DFT results

## CoLa4N (C2/m)
r2SCAN+rVV10 results
absolute value of the nuclear quadrupole coupling constant of nitrogen: 1.43 MHz
highest NQR transition frequency for N: 1.10 MHz

## EuFr2I6Na (Fm-3m)
HSE06 results
computed energy band gap: 0.44 eV

## Pb2Sn2S3Se (R-3m)
AK13 results
remark: doubtful
electron effective mass: 0.23 mₑ

## AlInS3 (Cmc2_1), at 300 K
r2SCAN+rVV10 results
lattice thermal conductivity along the a axis: 8.1 W/mK
κL,b: 1.4 W/mK
lattice thermal conductivity along the c axis: 7.1 W/mK

## Ag3F2 (Im-3m)
r2SCAN+rVV10 results
average volume per atom: 16.3 Å³ per atom

## gahnite (Al2O4Zn)
r2SCAN results
average linear thermal expansion coefficient at 100 K: 1.0 ppm/K
average linear thermal expansion coefficient at 200 K: 3.8 ppm/K
average linear thermal expansion coefficient at 300 K: 5.7 ppm/K
average linear thermal expansion coefficient at 400 K: 6.8 ppm/K
average linear thermal expansion coefficient at 500 K: 7.4 ppm/K
average linear thermal expansion coefficient at 700 K: 8.0 ppm/K
experimental value: linear thermal expansion coefficient = 8.7 10⁻⁶/K (spinel)

## Ag4LaY3 (P4/mmm)
r2SCAN results
volume-normalized absorption cross section of a small nanosphere in water (400–700 nm): 29 μm²/μm³
volume-normalized absorption cross section of a small nanosphere in water (700–1350 nm): 7.6 μm²/μm³

## AsBePSn (I2_12_12_1), aluminum replacing beryllium
r2SCAN with HSE06 band edges results
transition level ε(0/+) measured from the VBM: 1.35 eV
transition level ε(0/+) measured down from the CBM: 0.03 eV

## Nb3NiB7 (Cmcm)
r2SCAN results
4d orbital population per Nb atom (occupied states): 4.1
band center ε_4d − EF of occupied Nb states: -4.25 eV
3d orbital population per Ni atom (occupied states): 8.7
band center ε_3d − EF of occupied Ni states: -3.39 eV
2p orbital population per B atom (occupied states): 2.5
band center ε_2p − EF of occupied B states: -6.00 eV

## Ge3Ir4La2Mn (P-4m2)
r2SCAN results
C11: 203 GPa
C12: 138 GPa
C13: 121 GPa
C33: 215 GPa
C44: 58.6 GPa
C66: 53.6 GPa

## CuPtRhTa (I-4m2)
r2SCAN results
⟨q_Bader⟩(Ta): 1.64 e
⟨q_Bader⟩(Rh): -0.60 e
⟨q_Bader⟩(Pt): -1.07 e
⟨q_Bader⟩(Cu): 0.03 e

## Ag6PS6Sb (R3)
PET-OMAD-S (machine-learned potential) results
B0: 31 GPa